{"formula": "monoclinic Cd2Te3O8", "sg": "C2/c", "case": "temperature: 900, bands: hse06, carriers: holes, doping: 19", "xc": "perturbation theory (r2SCAN)", "electronic contribution to the dielectric constant as entered in AMSET": 3.7}
{"formula": "monoclinic Ca2CeThP4", "sg": "P2/m", "xc": "r2SCAN+rVV10", "C11 [GPa]": 120, "C12 [GPa]": 37.8, "C13 [GPa]": 49.1, "C22 [GPa]": 141, "C23 [GPa]": 50.3, "C33 [GPa]": 126}
{"formula": "CsHoZnTe3", "sg": "Cmcm", "xc": "DFT-HSE06", "E_f [eV atom⁻¹]": -1.29}
{"formula": "monoclinic Bi3InSn2Se8", "sg": "C2/m", "case": "n-type conduction", "xc": "r2SCAN+SOC", "remark": "The undoped crystal's own electrons and holes change the coefficient by 10 μV/K or more up to 10¹⁹ per cm³ at 300 K, up to 10¹⁹ at 600 K and up to 10²⁰ at 900 K, and the second set's often at heavier doping and lower temperature too. Those values hang on the gap, and on giving electrons and holes the same relaxation time. r2SCAN usually makes a gap too narrow. HSE06 gives these bands a gap of 0.08 eV", "absolute Seebeck coefficient S(T = 900 K) at doping level N = 1e+18 cm⁻³ [μV K⁻¹]": -56, "absolute Seebeck coefficient S(T = 900 K) at doping level N = 1e+19 cm⁻³ [μV K⁻¹]": -60, "absolute Seebeck coefficient S(T = 900 K) at doping level N = 1e+20 cm⁻³ [μV K⁻¹]": -72}
{"formula": "monoclinic La2YRhO6", "sg": "P2_1/c", "case": "O vacancy, site 4e at 0.15 0.04 0.26, in the growth that favours it most", "xc": "r2SCAN with HSE06 band edges", "remark": "further charges may be stable", "formation energy with the Fermi level at midgap [eV]": 2.76}
{"formula": "rhombohedral MgLa2SiO6", "sg": "R-3", "xc": "DFT-r2SCAN", "wavenumber of the lowest-lying optical phonon at the Brillouin zone centre (negative if imaginary) [cm-1]": 45.12}
{"formula": "cubic RbTe2O6", "sg": "Fd-3m", "xc": "DFT-r2SCAN", "remark": "metallic, and in good metals electrons carry most of the heat", "Pugh's ductility index (B/G)": 1.95, "vl [km s⁻¹]": 6.16, "shear wave velocity [km s⁻¹]": 3.40, "mean sound speed [km s⁻¹]": 3.79, "Debye temperature TD [K]": 451, "κL,min [W m⁻¹ K⁻¹]": 1.2}
{"formula": "orthorhombic Nb3RuB7", "sg": "Cmcm", "xc": "DFT-r2SCAN", "density of states at the Fermi level [per eV per atom]": 0.24}
{"formula": "cubic ScPt2Sn", "sg": "Fm-3m", "xc": "DFT-r2SCAN", "interband ε2 at 3 eV": 8.1, "interband ε2 at 5 eV": 13}
{"formula": "triclinic HfSe2I2", "sg": "P-1", "xc": "rev-vdW-DF2", "V/N [Å^3/atom]": 31.5}
{"formula": "WB2/α-Ga2O3(0001) interface", "xc": "r2SCAN with HSE06 band edges", "remark": "this method failed its lab check", "Schottky barrier height for electrons [eV]": 0.36, "Schottky barrier height for holes [eV]": 4.26}
{"formula": "tetragonal PdTl2", "sg": "I4/mcm", "case": "Pt on the Pd site, 1 in 8", "xc": "r2SCAN+SOC", "electronic DOS in a window of about ±0.4 eV centered on the Fermi energy [states/eV per atom]": 0.411}